PBEsol predicts that the (110) facet of rock-salt indium(III) arsenide (12.0-Å-thick slab) has a work function of 4.71 eV. As measured, InAs (F-43m) has a work function of 4.9 eV (single crystal, (110) face, cleaved facet).